DFT results

compound; functional; remark; result
I41/amd Sn (110) on P63mc Ru7B3 (10-10); r2SCAN+rVV10; -; "work of separation 3.07 J m⁻²; d_min (film–substrate) 2.44 Å; work function of Sn minus that of Ru7B3 -0.292 eV"
P63/m Si3N4 (0001) on Pnma YCuS2 (001); r2SCAN+rVV10; -; "work of separation 0.764 J m⁻²; d_min (film–substrate) 1.92 Å; interface dipole potential 1.37 eV"
Fm-3m NbN (100) on Pm-3m TiRu (110), fit 3; r2SCAN+rVV10; -; "work of separation 3.27 J m⁻²; d_min (film–substrate) 2.13 Å; work function of NbN minus that of TiRu -1.69 eV"
Fd-3m LiGa (111) on Fm-3m Co2MnSi (111); r2SCAN+rVV10; -; "work of separation 3.11 J m⁻²; d_min (film–substrate) 2.32 Å; work function of LiGa minus that of Co2MnSi -0.71 eV"
Cm InGa3N4 (010) [wurtzite (11-20)] on Cmce P (010); r2SCAN+rVV10; -; "work of separation 0.601 J m⁻²; d_min (film–substrate) 1.72 Å; interface dipole potential -0.127 eV"
P-421c Pd4S (001) on Fm-3m CaS (100); r2SCAN+rVV10; this method failed a lab check: work of separation; work of separation 1.43 J m⁻²
Pmmn Cu3Sn (100) on Cmc21 Zn2PN3 (100); r2SCAN+rVV10; this method failed a lab check: work of separation; work of separation 1.37 J m⁻²
I-42d CuInSe2 (110) on F-43m BeTe (110); r2SCAN+rVV10; -; "work of separation 1.16 J m⁻²; closest approach of atoms across the junction 2.21 Å; interface dipole energy 0.04 eV"
Im-3m Na (110) on P-3m1 Ta2C (0001), fit 4; r2SCAN+rVV10; -; "work of separation 1.54 J m⁻²; d_min (film–substrate) 3.08 Å; work function of Na minus that of Ta2C -2.13 eV"
Im-3m W (100) on Pmn21 Cu2HgSiS4 (110); r2SCAN+rVV10; this method failed a lab check: work of separation; work of separation 2.79 J m⁻²
Pnma Cr3C2 (101) on P63/mmc Cr2AlC (10-10); r2SCAN+rVV10; -; "work of separation 4.38 J m⁻²; d_min (film–substrate) 1.88 Å; work function of Cr3C2 minus that of Cr2AlC 0.02 eV"
I-42d CuBS2 (103) on P63/mmc BaAgSb (0001); r2SCAN+rVV10; -; "work of separation 1.26 J m⁻²; d_min (film–substrate) 2.55 Å; interface dipole potential 2.84 eV"
P63/mmc Mo2GaC (0001) on Fm-3m TiC (100); r2SCAN+rVV10; -; "work of separation 4.30 J m⁻²; d_min (film–substrate) 2.17 Å; work function of Mo2GaC minus that of TiC 0.233 eV"
Fd-3m La2Hf2O7 (110) on I-42d CuGaSe2 (110); r2SCAN+rVV10; -; "work of separation 0.73 J m⁻²; d_min (film–substrate) 1.85 Å; interface dipole potential -1.46 eV"
Cmce Ga (111) on P-3m1 TiSe2 (0001); r2SCAN+rVV10; -; "work of separation 0.83 J m⁻²; d_min (film–substrate) 2.45 Å; work function of Ga minus that of TiSe2 -1.13 eV"
Ce(111) on MoB(112) (α-MoB structure); r2SCAN+rVV10; -; "work of separation 3.50 J m⁻²; work of adhesion (lesser of the work of separation and twice the metal surface energy) 2.87 J m⁻²; angle of contact 0 degrees; vertical distance across the interface 2.19 Å"
Fm-3m Pt (111) on P63/m Sr3GaN3 (0001); r2SCAN+rVV10; this method failed a lab check: work of separation; work of separation 2.19 J m⁻²
Im-3m Na (110) on Pnma PdSi (101); r2SCAN+rVV10; -; "work of separation 1.47 J m⁻²; d_min (film–substrate) 2.92 Å; work function of Na minus that of PdSi -1.89 eV"
Pm-3n V3Si (111) on P63/mmc Al5C3N (0001); r2SCAN+rVV10; this method failed a lab check: work of separation; work of separation 2.87 J m⁻²
P-1 CaGe2O5 (010) on Cmce P (010); r2SCAN+rVV10; -; "work of separation 0.288 J m⁻²; d_min (film–substrate) 2.59 Å; interface dipole potential -0.0612 eV"
P-6m2 NbN (10-11) on Fm-3m MnSe (100); r2SCAN+rVV10; this method failed a lab check: work of separation; work of separation 2.34 J m⁻²
Al2O3 (100) (β-gallia type) with a W (110) overlayer; r2SCAN+rVV10; this method failed a lab check: a work of adhesion's change between two substrates; "work of separation 0.90 J m⁻²; work of adhesion (lesser of the work of separation and twice the metal surface energy) 0.90 J m⁻²; angle of contact 140 degrees"
P42/mnm TiO2 (110) on F-43m InAs (110); r2SCAN+rVV10; -; "work of separation 0.25 J m⁻²; d_min (film–substrate) 1.79 Å; interface dipole potential 1.03 eV"
Fm-3m Ba2MgWO6 (111) on P63/mmc WSe2 (0001); r2SCAN+rVV10; -; "work of separation 0.447 J m⁻²; d_min (film–substrate) 3.03 Å; interface dipole potential -0.295 eV"